{"formula": "YZrIn6", "sg": "No. 123", "xc": "r2SCAN", "Y 4d electron count per atom (filled states)": 2.4, "Y 4d-band center vs. EF (occupied states) [eV]": -2.42, "Zr 4d electron count per atom (filled states)": 3.2, "Zr 4d-band center vs. EF (occupied states) [eV]": -2.14, "In 5s electron count per atom (filled states)": 1.1, "In 5s-band center vs. EF (occupied states) [eV]": -5.80}
{"formula": "Nb2Rh2InBi", "sg": "No. 122", "xc": "r2SCAN", "In 5p electron count per atom (filled states)": 2.3, "occupied In 5p band center relative to the valence band maximum [eV]": -2.17, "Bi 6s electron count per atom (filled states)": 1.6, "occupied Bi 6s band center relative to the valence band maximum [eV]": -11.79, "Bi 6p electron count per atom (filled states)": 3.4, "occupied Bi 6p band center relative to the valence band maximum [eV]": -3.55}
{"formula": "Rb4SbBr", "sg": "No. 15", "xc": "r2SCAN+rVV10", "Rb 4p electron count per atom (filled states)": 6.0, "occupied Rb 4p band center relative to the valence band maximum [eV]": -12.34, "Sb 5s electron count per atom (filled states)": 1.8, "occupied Sb 5s band center relative to the valence band maximum [eV]": -7.25, "Sb 5p electron count per atom (filled states)": 4.7, "occupied Sb 5p band center relative to the valence band maximum [eV]": -0.34}
{"formula": "Pb2CmSbO6", "sg": "No. 15", "xc": "r2SCAN", "Pb 6s electron count per atom (filled states)": 1.8, "occupied Pb 6s band center relative to the valence band maximum [eV]": -5.89, "Pb 6p electron count per atom (filled states)": 0.9, "occupied Pb 6p band center relative to the valence band maximum [eV]": -3.07, "number of electrons in occupied 6d states per curium atom": 1.3, "mean energy of filled Cm 6d states referenced to the top of the valence band [eV]": -3.89}
{"formula": "Y2RhCu2", "sg": "No. 12", "xc": "r2SCAN", "Y 4d electron count per atom (filled states)": 2.1, "Y 4d-band center vs. EF (occupied states) [eV]": -2.21, "Rh 4d electron count per atom (filled states)": 8.6, "Rh 4d-band center vs. EF (occupied states) [eV]": -2.38, "Cu 3d electron count per atom (filled states)": 9.7, "Cu 3d-band center vs. EF (occupied states) [eV]": -3.13}
{"formula": "Mg3Ge2O5(OH)4", "sg": "No. 157", "xc": "r2SCAN+rVV10", "H 1s electron count per atom (filled states)": 0.3, "occupied H 1s band center relative to the valence band maximum [eV]": -5.06}
{"formula": "Hf4Ir3Cu", "sg": "No. 139", "xc": "r2SCAN", "Hf 5d electron count per atom (filled states)": 3.0, "Hf 5d-band center vs. EF (occupied states) [eV]": -3.29, "Ir 5d electron count per atom (filled states)": 7.9, "Ir 5d-band center vs. EF (occupied states) [eV]": -3.57, "Cu 3d electron count per atom (filled states)": 9.7, "Cu 3d-band center vs. EF (occupied states) [eV]": -3.40}
{"formula": "LaLuNi2Al4", "sg": "No. 38", "xc": "r2SCAN", "Lu 4f electron count per atom (filled states)": 14, "Lu 4f-band center vs. EF (occupied states) [eV]": -5.12, "Ni 3d electron count per atom (filled states)": 8.9, "Ni 3d-band center vs. EF (occupied states) [eV]": -2.18, "Al 3p electron count per atom (filled states)": 2.3, "Al 3p-band center vs. EF (occupied states) [eV]": -2.92}
{"formula": "CaSbSe2F", "sg": "No. 129", "xc": "r2SCAN+rVV10", "Sb 5s electron count per atom (filled states)": 1.8, "Sb 5s-band center vs. EF (occupied states) [eV]": -9.24, "Sb 5p electron count per atom (filled states)": 2.2, "Sb 5p-band center vs. EF (occupied states) [eV]": -4.12, "Se 4p electron count per atom (filled states)": 4.7, "Se 4p-band center vs. EF (occupied states) [eV]": -2.95}
{"formula": "WMo2Te2Se2S2", "sg": "No. 156", "xc": "r2SCAN+rVV10", "W 5d electron count per atom (filled states)": 4.8, "occupied W 5d band center relative to the valence band maximum [eV]": -4.33, "Mo 4d electron count per atom (filled states)": 5.4, "occupied Mo 4d band center relative to the valence band maximum [eV]": -2.93, "Te 5s electron count per atom (filled states)": 1.8, "occupied Te 5s band center relative to the valence band maximum [eV]": -11.50}
{"formula": "Cs3ScSb2Te6", "sg": "No. 12", "xc": "r2SCAN+rVV10", "Cs 5p electron count per atom (filled states)": 6.0, "occupied Cs 5p band center relative to the valence band maximum [eV]": -9.12, "Sc 3d electron count per atom (filled states)": 1.6, "occupied Sc 3d band center relative to the valence band maximum [eV]": -1.75, "Sb 5s electron count per atom (filled states)": 2.0, "occupied Sb 5s band center relative to the valence band maximum [eV]": -8.38}
{"formula": "LiTlMnCl6", "sg": "No. 149", "xc": "r2SCAN+U+rVV10", "Tl 6s electron count per atom (filled states)": 1.0, "occupied Tl 6s band center relative to the valence band maximum [eV]": -6.40, "Tl 6p electron count per atom (filled states)": 1.3, "Mn 3d electron count per atom (filled states)": 5.2, "occupied Mn 3d band center relative to the valence band maximum [eV]": -2.67, "Cl 3p electron count per atom (filled states)": 5.5}
{"formula": "YMgPd2As2", "sg": "No. 194", "xc": "r2SCAN", "As 4p electron count per atom (filled states)": 4.0, "As 4p-band center vs. EF (occupied states) [eV]": -3.86}
{"formula": "K4UNp3S8", "sg": "R-3m", "xc": "r2SCAN+rVV10", "Np 5f electron count per atom (filled states)": 4.2, "Np 5f-band center vs. EF (occupied states) [eV]": -1.18, "S 3p electron count per atom (filled states)": 4.8, "S 3p-band center vs. EF (occupied states) [eV]": -3.83}
{"formula": "Sc4OsCd3", "sg": "No. 123", "xc": "r2SCAN", "Sc 3d electron count per atom (filled states)": 2.0, "Sc 3d-band center vs. EF (occupied states) [eV]": -1.63, "Os 5d electron count per atom (filled states)": 7.2, "Os 5d-band center vs. EF (occupied states) [eV]": -2.17, "Cd 4d electron count per atom (filled states)": 9.9, "Cd 4d-band center vs. EF (occupied states) [eV]": -8.95}
{"formula": "DyIrSi", "sg": "No. 62", "xc": "r2SCAN", "Dy 5d electron count per atom (filled states)": 2.3, "Dy 5d-band center vs. EF (occupied states) [eV]": -2.91, "Ir 5d electron count per atom (filled states)": 8.0, "Ir 5d-band center vs. EF (occupied states) [eV]": -3.22, "Si 3p electron count per atom (filled states)": 2.9, "Si 3p-band center vs. EF (occupied states) [eV]": -3.72}
{"formula": "Ba2AgP", "sg": "No. 166", "xc": "r2SCAN+rVV10", "Ba 5p electron count per atom (filled states)": 6.0, "occupied Ba 5p band center relative to the valence band maximum [eV]": -12.73, "Ag 4d electron count per atom (filled states)": 10, "occupied Ag 4d band center relative to the valence band maximum [eV]": -3.94, "P 3p electron count per atom (filled states)": 4.9, "occupied P 3p band center relative to the valence band maximum [eV]": -0.38}
{"formula": "La2Pt6GaSi", "sg": "No. 59", "xc": "r2SCAN", "La 5d electron count per atom (filled states)": 1.9, "La 5d-band center vs. EF (occupied states) [eV]": -3.37, "La 4f electron count per atom (filled states)": 0.2, "La 4f-band center vs. EF (occupied states) [eV]": -2.68, "Pt 5d electron count per atom (filled states)": 9.0, "Pt 5d-band center vs. EF (occupied states) [eV]": -3.63}
{"formula": "C26H20N6O12", "sg": "P-1", "xc": "r2SCAN+rVV10", "N 2p electron count per atom (filled states)": 2.4, "occupied N 2p band center relative to the valence band maximum [eV]": -7.24}
{"formula": "Ba6P2Br3Cl", "sg": "C2/m", "xc": "r2SCAN+rVV10", "Cl 3p electron count per atom (filled states)": 5.8, "Cl 3p-band center vs. EF (occupied states) [eV]": -6.95}
{"formula": "Cu8Au2Ge", "sg": "C2/m", "xc": "r2SCAN", "Ge 4p electron count per atom (filled states)": 3.4, "Ge 4p-band center vs. EF (occupied states) [eV]": -3.81}
{"formula": "Ga4V2O9", "sg": "P-3c1", "xc": "r2SCAN+U", "O 2p electron count per atom (filled states)": 5.0, "occupied O 2p band center relative to the valence band maximum [eV]": -4.33}
{"formula": "Pt4BiP", "sg": "C2/m", "xc": "r2SCAN", "P 3p electron count per atom (filled states)": 3.3, "P 3p-band center vs. EF (occupied states) [eV]": -6.10}
{"formula": "LaIr2Ga5", "sg": "No. 71", "xc": "r2SCAN", "La 5d electron count per atom (filled states)": 2.0, "La 5d-band center vs. EF (occupied states) [eV]": -2.61, "La 4f electron count per atom (filled states)": 0.2, "La 4f-band center vs. EF (occupied states) [eV]": -1.46, "Ir 5d electron count per atom (filled states)": 8.1, "Ir 5d-band center vs. EF (occupied states) [eV]": -3.03}